- amorphous As36S64: r2SCAN with HSE06's shift (remark: a learned potential made the glass) RI at 1550 nm 2.400
- amorphous Ge21As9Se70: r2SCAN with HSE06's shift (remark: a learned potential made the glass) RI at 1550 nm 2.456
- a-Ge–Se–S (10 at.% Ge, 50 at.% Se and 40 at.% S): r2SCAN with HSE06's shift (remark: a learned potential made the glass) RI at 1550 nm 2.318
- a-As0.24Te0.08Se0.68: r2SCAN with HSE06's shift (remark: a learned potential made the glass) RI at 1550 nm 2.974
- a-Sn0.11Ge0.28Te0.61: r2SCAN with HSE06's shift (remark: a learned potential made the glass) RI at 1550 nm 4.635
- a-Ge0.29Si0.28Te0.43: r2SCAN with HSE06's shift (remark: a learned potential made the glass) RI at 1550 nm 3.904
- a-Ge0.15As0.27Te0.15Se0.43: r2SCAN with HSE06's shift (remark: a learned potential made the glass) RI at 1550 nm 2.970
- a-Si0.07P0.11Se0.82: r2SCAN with HSE06's shift (remark: a learned potential made the glass) RI at 1550 nm 2.565
- a-Ge0.23Te0.2Se0.57: r2SCAN with HSE06's shift (remark: a learned potential made the glass) RI at 1550 nm 2.714
- amorphous Sb42Ge22Se36: r2SCAN with HSE06's shift (remark: a learned potential made the glass) RI at 1550 nm 4.494
- a-As–S (30 at.% As and 70 at.% S): r2SCAN with HSE06's shift (remark: a learned potential made the glass) RI at 1550 nm 2.321
- a-Si0.22Te0.78: r2SCAN with HSE06's shift (remark: a learned potential made the glass) RI at 1550 nm 3.463